First-principles data

Q: What does PBE+D3(BJ) give for the tin copper oxide SnCuO2 in Pm?
A: The unit-cell volume (Z = 1) is 56.23 Å³.